First-principles data

Within r2SCAN meta-GGA, cubic Sr2MgIrO6 (strontium magnesium iridium oxide) (Fm-3m, cubic) is found to have a magnetic moment of 0.00 μB/formula unit.

Within r2SCAN meta-GGA, MgGeAs2 (I-42d) is found to have a magnetic moment of 0.00 μB/formula unit.

LiSr3CdAsS3 (R3m) was studied in r2SCAN meta-GGA, where its magnetic moment equals 0.00 μB/formula unit.

Co2AlB2 (I4/mmm) was studied in r2SCAN meta-GGA, where its magnetic moment equals 0.00 μB/formula unit.